{"compound": "Ta4NbVC4", "space_group": "C2/m", "method": "MS2", "unit cell volume (Z = 2) [Å³]": 244.5}
{"compound": "N4Th3Ti", "space_group": "Pmmm, orthorhombic", "method": "DFT (r2SCAN)", "conventional cell volume [Å³]": 125.8, "number of atoms in the cell": 8}
{"compound": "rutile titania", "method": "r2SCANh", "unit cell volume (6 atoms) [Å³]": 61.86}
{"compound": "BN2Sc", "space_group": "Aem2, orthorhombic", "method": "rev-vdW-DF2", "unit cell volume [Å³]": 154.8, "number of formula units Z": 4}
{"compound": "vacancy-ordered double perovskite potassium bromoplatinate", "method": "DFT (PBEsol)", "unit cell volume [Å³]": 1034, "number of formula units Z": 4}
{"compound": "AsAu3KNa2P", "space_group": "R3m, rhombohedral", "method": "DFT (PBEsol)", "cell volume (hexagonal axes, 24 atoms) [Å³]": 553.2, "volume per atom [Å³]": 23.05}
{"compound": "Ba4HfO12Pb2Sn", "space_group": "P4/mmm, tetragonal", "method": "DFT (PBEsol)", "volume of the conventional unit cell [Å³]": 299.2, "number of atoms in the cell": 20, "volume per atom [Å³]": 14.96}
{"compound": "hexalithium disilicate", "space_group": "R-3, rhombohedral", "method": "DFT (r2SCAN)", "cell volume (hexagonal axes) [Å³]": 555.8, "number of atoms in the cell": 45}
{"compound": "Nb4Ru5Zn", "space_group": "P4/mmm, tetragonal", "method": "MACE-MPA-0 (machine-learned potential)", "conventional cell volume (Z = 1) [Å³]": 157.0}
{"compound": "Bi2Sn2Zn", "space_group": "I4/mmm, tetragonal", "method": "DFT (PBEsol)", "conventional cell volume (10 atoms) [Å³]": 283.7}
{"compound": "β-Sn", "space_group": "I41/amd", "method": "PET-OMAD-S (machine-learned potential)", "unit cell volume [Å³]": 107.1, "number of atoms in the cell": 4}
{"compound": "barium trisulfide", "space_group": "P4bm, tetragonal", "method": "HSEsol", "unit cell volume [Å³]": 192.9, "number of formula units Z": 2}
{"compound": "Ta3VW2", "space_group": "P4/mmm", "method": "DFT (r2SCAN)", "cell volume V (6 atoms) [Å³]": 100.0}
{"compound": "CeCoGe", "space_group": "P4/nmm, tetragonal", "method": "DFT (PBEsol)", "cell volume (Z = 2) [Å³]": 110.1}
{"compound": "TiMoB2", "space_group": "Amm2", "method": "r2SCAN+rVV10", "volume of the conventional unit cell [Å³]": 81.68, "number of formula units Z": 2}
{"compound": "NbNi7", "space_group": "P-6m2, hexagonal", "method": "hybrid DFT (HSE06)", "volume of the conventional unit cell (8 atoms) [Å³]": 89.66}
{"compound": "LaPtZn", "space_group": "Pnma, orthorhombic", "method": "DFT (r2SCAN)", "unit-cell volume [Å³]": 257.3, "number of atoms in the cell": 12}
{"compound": "Al5As2B2P5", "space_group": "Imm2, orthorhombic", "method": "DFT (PBEsol)", "unit cell volume (28 atoms) [Å³]": 514.2}
{"compound": "Ag2BaPt3", "space_group": "P6/mmm, hexagonal", "method": "MACE-MPA-0 (machine-learned potential)", "volume of the unit cell [Å³]": 124.6, "number of formula units Z": 1}
{"compound": "AlGe2O6Ta", "space_group": "Pmm2, orthorhombic", "method": "DFT (PBEsol)", "volume of the unit cell [Å³]": 117.1, "number of formula units Z": 1}
{"compound": "HfN4TiZn2", "space_group": "P2/m, monoclinic", "method": "DFT (r2SCAN)", "unit cell volume (8 atoms) [Å³]": 83.88}
{"compound": "BN", "space_group": "F-43m", "method": "DFT (r2SCAN)", "conventional cell volume [Å³]": 47.04, "number of formula units Z": 4, "volume per atom [Å³]": 5.880}
{"compound": "Co3Li2O6", "space_group": "C2/m, monoclinic", "method": "r2SCAN+U", "unit cell volume (Z = 2) [Å³]": 192.7, "volume per atom [Å³]": 8.760}
{"compound": "AlCuPd2", "space_group": "Fm-3m, cubic", "method": "DFT (r2SCAN)", "cell volume V (Z = 4) [Å³]": 217.6}
{"compound": "Bi2GaIn", "space_group": "P3m1, trigonal", "method": "mBEEF", "cell volume (4 atoms) [Å³]": 139.8, "volume per atom [Å³]": 34.96}
{"compound": "rhombohedral AlBiO3", "space_group": "R3c", "method": "DFT (PBEsol)", "cell volume V (hexagonal axes, Z = 6) [Å³]": 330.0, "volume per atom [Å³]": 11.00}
{"compound": "In2SbTe6Y", "space_group": "Pm, monoclinic", "method": "r2SCAN+rVV10", "unit cell volume [Å³]": 332.5, "number of formula units Z": 1}
{"compound": "BrMnSbSe2", "space_group": "Pnma, orthorhombic", "method": "r2SCAN+rVV10", "unit-cell volume (Z = 4) [Å³]": 502.8, "volume per atom [Å³]": 25.14}
{"compound": "AgLiO4Rb2Th", "space_group": "Cm, monoclinic", "method": "DFT (PBEsol)", "unit-cell volume [Å³]": 312.1, "number of formula units Z": 2}
{"compound": "NbTaWZn", "space_group": "I4/mmm, tetragonal", "method": "N12", "volume of the conventional unit cell (Z = 4) [Å³]": 259.9}
{"compound": "Sc3Co7B2", "space_group": "R-3m", "method": "DFT (r2SCAN)", "unit cell volume (hexagonal axes, 36 atoms) [Å³]": 430.6, "volume per atom [Å³]": 11.96}
{"compound": "P2ScTi", "space_group": "P4/mmm, tetragonal", "method": "DFT (PBEsol)", "unit cell volume [Å³]": 65.72, "number of atoms in the cell": 4}